## In$_{3}$Ga (Pm$\bar{3}$m)
PET-OMAD-S (machine-learned potential) results
VRH shear modulus G: 6.49 GPa
Young's modulus (Voigt–Reuss–Hill average): 18.61 GPa
stiffness matrix element C11: 49.34 GPa
stiffness matrix element C12: 44.82 GPa
stiffness matrix element C44: 12.70 GPa
ν$_{VRH}$: 0.433